rhombohedral In2Ga5PSb6 (R3m) was studied in DFT-r2SCAN, where its conventional cell volume (hexagonal axes, Z = 3) equals 1234 Å³. triclinic Ac5Sb4F3 (P-1) was studied in r²SCAN+rVV10, where its unit cell volume equals 740.6 Å³ and its number of formula units Z equals 2. Within PBE+D3(BJ), monoclinic W3MoS8 (Cm) is found to have a conventional cell volume of 415.7 Å³, a number of formula units Z of 2 and a volume per atom of 17.32 Å³. Within PET-OMAD-S (machine-learned potential), LiAg2PSe4 (I-42m) is found to have a cell volume (16 atoms) of 383.7 Å³. Within DFT-r2SCAN, Zr2TiCo4As4 (Pm) is found to have a unit-cell volume of 169.3 Å³, a number of atoms in the cell of 11 and a volume per atom of 15.39 Å³. Within HSE12s, orthorhombic LaCo2Sb2 (Fmmm) (remark: doubtful: it relaxed to a cell whose proportions differ from the given one's by over 8%) is found to have a volume of the conventional unit cell (Z = 4) of 463.6 Å³. rhombohedral Sr3Pt (R-3c) was studied in DFT-r2SCAN, where its volume of the conventional unit cell (hexagonal axes) equals 1029 Å³ and its number of formula units Z equals 6. monoclinic CaPtAs2O8 (C2/m) was studied in vdW-DF3-opt1, where its conventional cell volume (Z = 2) equals 309.2 Å³ and its volume per atom equals 12.89 Å³. orthorhombic PbCr2Nb2O9 (Cmc21) was studied in PBE+U, where its unit cell volume equals 759.9 Å³ and its number of atoms in the cell equals 56. Within optB86b-vdW, NiSe2 (P-3m1) is found to have a cell volume of 53.66 Å³ and a number of atoms in the cell of 3. rhombohedral Rb2CaSe2O8 (R-3m) was studied in DFT-HSE06, where its cell volume (hexagonal axes) equals 623.5 Å³, its number of formula units Z equals 3 and its volume per atom equals 15.99 Å³. Within DFT-PBEsol, orthorhombic HfNbTi2Si4 (Pmmm) is found to have a volume of the unit cell of 121.7 Å³, a number of formula units Z of 1 and a volume per atom of 15.21 Å³.